DFT results

Within r2SCAN+DMFT at 600 K with a fixed double counting, tetragonal MnIr₄ (I4/m) (double counting: fixed, bands: r2scan, kelvin: 600) is found to have a minimum of the magnetic-ion character at the VBM and at the CBM (DMFT, 0 if gapless or if the gap is set by a wide band) of 0.00 %. C14 NbMn₂ (double counting: fixed, bands: pbesol, kelvin: 600) was studied in PBEsol+DMFT at 600 K with a fixed double counting, where its minimum of the magnetic-ion character at the VBM and at the CBM (DMFT, 0 if gapless or if the gap is set by a wide band) equals 0.00 %. orthorhombic MgMn₄AlB₄ (Pmmm) (double counting: fixed, bands: pbesol, kelvin: 600) was studied in PBEsol+DMFT at 600 K with a fixed double counting, where its minimum of the magnetic-ion character at the VBM and at the CBM (DMFT, 0 if gapless or if the gap is set by a wide band) equals 0.00 %. Within PBEsol+DMFT at 600 K with a fixed double counting, Ti24CrAl7 (P-6m2) (double counting: fixed, bands: pbesol, kelvin: 600) is found to have a minimum of the magnetic-ion character at the VBM and at the CBM (DMFT, 0 if gapless or if the gap is set by a wide band) of 0.00 %. Within r2SCAN+DMFT at 600 K with a fixed double counting, cubic Mn₃Co₂₀B₆ (Fm-3m) is found to have a minimum of the magnetic-ion character at the VBM and at the CBM (DMFT, 0 if gapless or if the gap is set by a wide band) of 0.00 % and a DMFT lasting moment m averaged over the Mn sites of 3.17 μ_B. monoclinic SrLaNiRuO₆ (Pc) was studied in PBEsol+DMFT at 600 K, where its minimum of the magnetic-ion character at the VBM and at the CBM (DMFT, 0 if gapless or if the gap is set by a wide band) equals 42 %. Within PBEsol+DMFT at 600 K with a fixed double counting, Co2CuGe2 (P3m1) (double counting: fixed, bands: pbesol, kelvin: 600) is found to have a minimum of the magnetic-ion character at the VBM and at the CBM (DMFT, 0 if gapless or if the gap is set by a wide band) of 0.00 %. Li3Ti3SbTe4 (R3m) (double counting: fixed, bands: r2scan, kelvin: 600) was studied in r2SCAN+DMFT at 600 K with a fixed double counting, where its minimum of the magnetic-ion character at the VBM and at the CBM (DMFT, 0 if gapless or if the gap is set by a wide band) equals 0.00 %. BiRu2O6 (P-31m) was studied in PBEsol+DMFT at 600 K, where its minimum of the magnetic-ion character at the VBM and at the CBM (DMFT, 0 if gapless or if the gap is set by a wide band) equals 0.00 %. trigonal Co₃Ni₆Pd₂H₅ (P-3m1) (double counting: fixed, bands: r2scan, kelvin: 600) was studied in r2SCAN+DMFT at 600 K with a fixed double counting, where its minimum of the magnetic-ion character at the VBM and at the CBM (DMFT, 0 if gapless or if the gap is set by a wide band) equals 0.00 %. Within PBEsol+DMFT at 600 K with a fixed double counting, cubic Cr₃Mn₃C (Fd-3m) (double counting: fixed, bands: pbesol, kelvin: 600) is found to have a minimum of the magnetic-ion character at the VBM and at the CBM (DMFT, 0 if gapless or if the gap is set by a wide band) of 0.00 %. tetragonal KNb₄O₅F (P4/mmm) (double counting: following, kelvin: 600) was studied in r2SCAN+DMFT at 600 K, where its minimum of the magnetic-ion character at the VBM and at the CBM (DMFT, 0 if gapless or if the gap is set by a wide band) equals 0.00 %.